Computed values

crystal	space group	method	net magnetic moment [μB/formula unit]
SrLa2Si2S2	R-3m	DFT-PBEsol	0.00
B2 RuHf	-	PBE+D3	0.00